Simulation summary

Within r2SCAN+U shifted to the HSE06 gap, VMgO3 [Pnma] is found to have a theoretical excess of the optical onset over the energy gap of 0.09 eV, a threshold energy for direct absorption of 10 per micrometer of 2.75 eV, a direct optical absorption coefficient α at λ = 589 nm of 2.4 per μm and a theoretical maximum power conversion efficiency of a 0.5 μm thick solar cell from direct absorption of 20.4 %.
VS2I2 [P-1] was studied in r2SCAN+rVV10 shifted to the HSE06 gap, where its theoretical excess of the optical onset over the energy gap equals 0.11 eV, its threshold energy for direct absorption of 10 per micrometer equals 2.52 eV, its direct optical absorption coefficient α at λ = 589 nm equals 0.00 per μm and its theoretical maximum power conversion efficiency of a 0.5 μm thick solar cell from direct absorption equals 17.6 %.